Compound & Space group & Functional & Result \\
\hline
CdAg3 & P-6m2 & PET-OMat-S (machine-learned potential) & conventional cell volume (Z = 1) 74.89 Å³ \\
Pb2SeTe & P4/mmm & SevenNet-l3i5 (machine-learned potential) & cell volume 131.7 Å³; number of formula units Z 1 \\
orthorhombic ScZrGe₄ & #38 & PET-MAD-S 1.6 (machine-learned potential) & unit cell volume 220.4 Å³; number of atoms in the cell 12; volume per atom 18.37 Å³ \\
cubic Sc₃InO & #221 & r²SCAN+rVV10 & unit cell volume 86.35 Å³; number of atoms in the cell 5 \\
rhombohedral rubidium hexafluoroantimonate & #148 & DFT-PBE & cell volume (hexagonal axes, 24 atoms) 443.0 Å³; volume per atom 18.46 Å³ \\
AgGaSn2O6 & R3 & DFT-PBEsol & volume of the unit cell (hexagonal axes, Z = 3) 355.2 Å³; volume per atom 11.84 Å³ \\
monoclinic Al₄SiO₈ & #12 & DFT (r2SCAN) & unit cell volume (26 atoms) 246.9 Å³ \\
tetragonal HfTiP & #129 & r²SCAN+SOC & cell volume (Z = 2) 95.73 Å³ \\
tetragonal Ta₂Ru₄NiRh & #123 & DFT-PBEsol & unit-cell volume 111.5 Å³; number of atoms in the cell 8; volume per atom 13.93 Å³ \\
monoclinic C₂H₁₂Tl₂N₂ & #14 & PET-MAD-S 1.6+D3(BJ) (machine-learned potential) & unit cell volume (36 atoms) 400.2 Å³ \\
VMoNi4 & C2/m & DFT-PBE & unit cell volume (Z = 2) 143.0 Å³ \\
monoclinic SrIrZn₂ & #8 & hybrid DFT (HSE06) & volume of the unit cell (8 atoms) 180.3 Å³ \\